First-principles data

crystal, space group, case, functional, remark, result, measured
NaCa3OsO6, R-3c, -, HSE06, -, calculated least direct gap 2.72 eV, -
Hf2Si, No. 140, -, r2SCAN, -, energy of formation -0.79 eV per atom, formation enthalpy = -190 kJ/mol (298 K)
AgMnPtO6, C2/c, -, r2SCAN, -, nearest neighbours (Mn–O) 1.83 Å; nearest neighbours (Pt–O) 1.94 Å; nearest neighbours (Ag–O) 2.10 Å, -
1L Bi2Se3/TiS2, -, -, r2SCAN+rVV10, -, unrelaxed work of separation 0.250 J/m²; spacing 3.25 Å; work function of the contact 6.00 eV; change of vacuum level on adding the sheet -0.213 eV, -
SrZr(BO3)2, No. 148, p-type transport, HSE06+SOC, -, Seebeck coefficient at 300 K (doping 1e+18 per cm³) 698 μV/K; Seebeck coefficient at 300 K (doping 1e+19 per cm³) 500 μV/K; Seebeck coefficient at 300 K (doping 1e+20 per cm³) 306 μV/K; Seebeck coefficient at 300 K (doping 1e+21 per cm³) 136 μV/K, -
Cd5Zn3S7Se, No. 156, "substitutional phosphorus on the sulfur site (site 5 of 7), 1 in 21", TASK, "doubtful: the moment doesn't fit the electron count, so bands are partly filled on this k-mesh", net spin moment of the cell 0.575 μB; largest spin moment on one atom 0.093 μB, -
ordered Zr0.5Ti0.5Si2, No. 38, -, r2SCAN, -, mean Bader charge (Zr) 1.41 e; mean Bader charge (Ti) 1.27 e; mean Bader charge (Si) -0.67 e, -
Na2SiTeO6, No. 146, -, SevenNet-0 (machine-learned potential), -, lowest optical phonon at the zone centre (negative if imaginary) 170.8 cm⁻¹, -